{"compound": "titanium tin arsenide Ti6Sn2As", "space_group": "P-62m, #189", "method": "r2SCAN meta-GGA", "intraband plasma frequency [eV]": 2.13, "r.m.s. Fermi speed [×10⁵ m/s]": 2.50, "ρλ [×10⁻¹⁶ Ω m²]": 29.5, "min. plasma freq. [eV]": 1.39, "largest principal plasma frequency [eV]": 3.11, "ρ × λ (best axis) [×10⁻¹⁶ Ω m²]": 14.2}